Simulation summary

With vdW-DF-cx, we obtain for YPbPTe (P4/mmm) a cell volume V (4 atoms) of 112.7 Å³.

With DFT (PBE), we obtain for Co3Al2Si (P-3m1) a unit cell volume of 67.62 Å³, a number of formula units Z of 1 and a volume per atom of 11.27 Å³.